Calculated properties

| formula | symmetry | case | theory | harmonic phonon specific heat C_ph at 298 K using the r2SCAN functional [J/(mol K)] |
|---|---|---|---|---|
| monoclinic Ag2ZnSiO4 | Pc | element: Ag | r2SCAN, harmonic, at constant volume | 152.8 |
| hexagonal Pb2Be4O7 | P63mc | - | r2SCAN, harmonic, at constant volume | 212 |
| Ag2ZnSiSe2S2 | C2 | - | r2SCAN, harmonic, at constant volume | 182.4 |
| pyrochlore cadmium pyrotantalate (Cd2Ta2O7) | - | - | r2SCAN, harmonic, at constant volume | 219 |
| orthorhombic BaCdSiS4 | Ama2 | - | r2SCAN+rVV10, harmonic, at constant volume | 154.7 |
| Na2AlRhO4 | C2/m | - | r2SCAN, harmonic, at constant volume | 148.8 |
| cubic Zr3NiAl2N | Fd-3m | - | r2SCAN, harmonic, at constant volume | 151.2 |
| trigonal SrIr2P2 | P3221 | - | r2SCAN, harmonic, at constant volume | 110.5 |
| cubic Rb2LiGaF6 | Fm-3m | element: Li | r2SCAN, harmonic, at constant volume | 220 |
| rhombohedral Mg13O12(O2) | R-3 | - | r2SCAN, harmonic, at constant volume | 500 |
| DyPaNi2B8 | I4/mmm | - | r2SCAN, harmonic, at constant volume | 197 |
| MnP-type iridium monosilicide (IrSi) | Pnma | - | r2SCAN, harmonic, at constant volume | 43.8 |